Calculations on HfFeIr2 [P4/mmm] with MACE-MPA-0 (machine-learned potential) yield a compression modulus of 212 GPa.

With DFT (r2SCAN), we obtain for Gd₃AlO [No. 221] a pressure dependence ∂νi/∂P of the highest-frequency vibration of 9.8 cm-1/GPa, a Grüneisen constant of the highest-frequency vibration of 2.09, a smallest Gruneisen parameter of phonon modes at 50 cm-1 and above of 0.8 and a volumetric elastic modulus of 84 GPa.